Computed values

According to r2SCAN, a film of ZrCr2 on Si(111) has an interfacial energy σ of -0.50 J m-2.

At the r²SCAN+rVV10 shifted to the HSE06 gap level, ZnCdCsCl5 (C2/c) shows a long-wavelength limit of the optical refractive index n_∞ of 1.73, an ion-clamped dielectric constant of 2.99, an index of refraction at 589 nm of 1.76, a long-wavelength birefringence of 0.026, a birefringence (λ = 589 nm) of 0.029 and an Abbe no. of 37.

At the r²SCAN+rVV10 shifted to the HSE06 gap level, TiK2Sb2Se6 (C2/m) shows a computed offset of the absorption onset above the band gap of 0.05 eV, a lowest photon energy with direct absorption coefficient α_dir ≥ 10 μm⁻¹ of 1.09 eV and a photovoltaic efficiency limit of a 0.5 μm film from direct optical transitions of 29.7 %.

According to r2SCAN, Al3Ni2 (P63/mmc) (at p = 6 GPa) has an average DOS within approximately ±0.2 eV of the Fermi level of 0.422 states/eV per atom.

At the r2SCAN level, LiCu2Sn (P63/mmc) shows an interband contribution to ε_2 at 0.5 eV of 11, an interband contribution to ε_2 at 0.75 eV of 13, an interband contribution to ε_2 at 1 eV of 7.0, an interband contribution to ε_2 at 1.25 eV of 5.9, an interband contribution to ε_2 at 1.5 eV of 11 and an interband contribution to ε_2 at 2 eV of 5.1.

According to r2SCAN, Y7LiGeSi7 (Pmmn) (spin polarisation off) has an average volume per atom of 21.5 Å³ per atom.

According to HSE06, Cd2MgSTe2 (Cm) has a formation energy of -0.82 eV atom⁻¹.

At the r²SCAN+rVV10 level, osmium disilicide (OsSi2) (Cmce) shows an elongation of the crystal's equilibrium form of 1.03, a flatness of the equilibrium crystal habit of 1.05, a percentage area of the main crystallographic form in the equilibrium habit of 46 %, a weighted surface energy of the Wulff shape of 2.061 J m-2, a nanoparticle formation energy (size 5 nm) of -0.233 eV atom⁻¹ and an equilibrium morphology sphericity of 0.89.

According to r2SCAN, Ca4Au3Ge (I4/mmm) has a bulk elastic modulus of 54 GPa.

According to HSE06, Ga_Si at the ZrSi(001)/Si(111) interface (1.95×10¹⁴ cm⁻²) (remark: the contact is strongly strained; an idealized interface; the same calculation in r2SCAN failed its lab check) has a segregation energy from bulk Si of -1.08 eV, an impurity segregation energy (interface minus bulk ZrSi) of -0.70 eV and a partition energy ΔE_part (ZrSi − Si) of -0.38 eV.

At the HSEsol level, SnCd6Mg11Se6S12 (P1) shows a formation energy of -1.18 eV atom⁻¹.

According to r²SCAN+rVV10, CrO2F2 (P21/c) has a n(Cr 3d) per atom summed over filled states of 3.8, a chromium 3d band centre (filled states only, valence band top at zero) of -3.60 eV, a n(O 2p) per atom summed over filled states of 4.3, an oxygen 2p band centre (filled states only, valence band top at zero) of -1.96 eV, a n(F 2p) per atom summed over filled states of 5.5 and a fluorine 2p band centre (filled states only, valence band top at zero) of -3.02 eV.

At the r²SCAN + SOC level, Sn2MgSrCl8 (P2/m) shows an energy separation of the spin-split valence bands of 0.00 meV, a valence-band spin-splitting strength α_v of 0.00 eV Å, a CB spin splitting of 0.00 meV and a k-linear conduction-band spin-splitting coefficient of 0.00 eV Å.

According to LDA, ScCr4C4 (I4/m) (at 2 GPa) has an average DOS within approximately ±0.2 eV of the Fermi level of 0.786 states/eV per atom.

As measured, PbSO3 (Pnma) has a formation enthalpy of -657 kJ/mol, or -1.36 eV/atom (298.15 K). According to r2SCAN, lead sulfite (PbSO3) (Pnma) has a formation energy of -1.40 eV atom⁻¹.

At the r²SCAN + SOC level, ZnCuAgGeTe4 (I-4) (remark: The undoped crystal's own electrons and holes change the coefficient by 10 μV/K or more up to 10²⁰ per cm³ at 300 K, up to 10²⁰ at 600 K and up to 10²⁰ at 900 K, and the second set's often at heavier doping and lower temperature too. Those values, of which some even have their sign reversed, hang on the overlap, and on giving electrons and holes the same relaxation time. r2SCAN can close a real gap. HSE06 gives these bands a gap of 0.19 eV) shows an a-axis electrical conductivity per relaxation time σ/τ of the undoped material at 300 K of 10 ×10¹⁸ per Ω m s, an a-axis electrical conductivity per relaxation time σ/τ of the undoped material at 600 K of 12 ×10¹⁸ per Ω m s, an a-axis electrical conductivity per relaxation time σ/τ of the undoped material at 900 K of 16 ×10¹⁸ per Ω m s, an intrinsic σ/τ along c at 300 K of 8.5 ×10¹⁸ per Ω m s, an intrinsic σ/τ along c at 600 K of 9.9 ×10¹⁸ per Ω m s and an intrinsic σ/τ along c at 900 K of 12 ×10¹⁸ per Ω m s.

According to r²SCAN+U, rubidium vanadyl phosphate (RbVO(PO4)) (P212121) (T = 600 K) has a κ_L along b in a single 100 nm grain of 0.86 W/m-K and a phonon thermal conductivity in the c direction inside one 100 nm grain of 0.84 W/m-K.

According to r2SCAN, SnPb3SeTe3 (P4/mmm) (biaxially strained by +3% in the (001) plane, cell otherwise fixed) has a strain-induced change in total energy of 21.23 meV atom⁻¹ and an average of the two in-plane principal stresses (tension taken as positive) of 3.151 GPa.

According to r2SCAN, AgIr2O6 (P-31m) has a ρλ along the worst axis of 26.3 ×10⁻¹⁶ Ω m².

At the r²SCAN+rVV10 level, Na3AlAs2 (Ibam) shows a shear elastic modulus of 15 GPa and a Young modulus of 38 GPa.

At the r²SCAN+rVV10 level, NaTlZrBr6 (P-31c) shows an energy above the convex hull of 37 meV atom⁻¹, a cohesive energy E_c of 3.53 eV atom⁻¹, a crystal density of 4.34 g cm⁻³ and an energy of formation including the spin-orbit interaction of -1.466 eV atom⁻¹.

At the r2SCAN level, a neutral vacancy on the Si sublattice (v_Si) in VTiSiC (P-3m1) (at the Si-rich extreme) shows a defect formation energy of 2.05 eV.

According to r2SCAN, CuPtMg2 (P4/mmm) has an interband contribution to ε_2 at 3 eV of 7.0 and an interband contribution to ε_2 at 5 eV of 3.8.

At the r²SCAN+rVV10 level, a cubic Ni3Ge(111)/fluorite CaF2(111) stack (remark: this method failed a lab check: work of separation) shows a work of separation of 0.45 J m-2.

At the r2SCAN level, Ga6Ru (Cmcm) shows a Bader volume averaged over Ru sites of 18.1 Å^3 and a Bader volume averaged over Ga sites of 15.8 Å^3.

According to r²SCAN+D3(BJ), C6H8F4Hg2N2 (P-1) has a G_H of 8.77 GPa, a modulus of elasticity (Hill average) of 23.82 GPa and a ν_VRH of 0.359.

According to r²SCAN + SOC, Ni3Tl2S4 (Fmmm) has an energy separation of the spin-split valence bands of 0.00 meV, a valence-band spin-splitting strength α_v of 0.00 eV Å, a CB spin splitting of 0.00 meV and a k-linear conduction-band spin-splitting coefficient of 0.00 eV Å.

According to r²SCAN+rVV10, antifluorite rubidium telluride (Fm-3m) has a total magnetic moment per atom of 0.00 μB per atom.

According to PBEsol, InBiPb2S5 (Cmc21) has an average volume per atom of 24.0 Å³ per atom.

At the r²SCAN+rVV10 level, Ba2PoF2 (I4/mmm) shows an energy above the convex hull of 0.0 meV atom⁻¹, a cohesive energy E_c of 5.04 eV atom⁻¹, a crystal density of 6.35 g cm⁻³ and an energy of formation including the spin-orbit interaction of -3.261 eV atom⁻¹.

At the r2SCAN level, Pt5GeSb (P4/mmm) shows a Bader volume averaged over Pt sites of 17.9 Å^3, a Bader volume averaged over Ge sites of 12.2 Å^3 and a Bader volume averaged over Sb sites of 16.7 Å^3.

At the r2SCAN level, InZr4Sc (Cmmm) shows a magnetization of 0.069 T and a DOS spin polarization at E_F of 21 %.